When AsHg₂I (P3m1, No. 156) is calculated with PBE+D3(BJ), the cell volume is 119.1 Å³ and the number of formula units Z is 1. We ran CHGNet 0.3.0 (machine-learned potential) on GaLiO₂ (I4₁/amd, No. 141) and found that its unit-cell volume (Z = 4) is 146.2 Å³. When Al₆CoGe₂ (P6̄2m, No. 189) is calculated with SCAN, the cell volume V is 141.1 Å³, the number of atoms in the cell is 9 and the volume per atom is 15.68 Å³. We ran DFT-PBEsol on TiRhPdCu (Pmmm) and found that its unit-cell volume is 53.86 Å³, its number of atoms in the cell is 4 and its volume per atom is 13.47 Å³.